Calculated properties

LaAl2Sb [No. 123] was studied in r²SCAN, where its calculated density equals 5.416 g/cm^3, its average nearest-neighbor distance ⟨d_NN⟩ equals 3.240 Å, its a-axis length equals 4.582 Å, its unit-cell parameter c equals 4.595 Å and its mean distance between the aluminum site and the 12 closest atoms equals 3.243 Å.
Within r²SCAN, MgHfIrAl [No. 216] (evaluated at temperature T = 300 K) is found to have an upper cut-off frequency enclosing 50% of the integrated spectral thermal conductivity κ(ω) for 100 nm grains of 74 1/cm and an upper cut-off frequency enclosing 90% of the integrated spectral thermal conductivity κ(ω) for 100 nm grains of 133 1/cm.
Within r²SCAN, La3AgSiS7 [No. 173] is found to have an effective mass of electrons in the (001) plane of 2.0 m0 and an electron effective mass along the c axis of 0.69 m0.
Pt2CuZn8 [No. 71] was studied in r²SCAN, where its hyperbolic bandwidth equals 0.00 eV and its average interband contribution to Im(ε) in the 800–2500 nm range equals 43.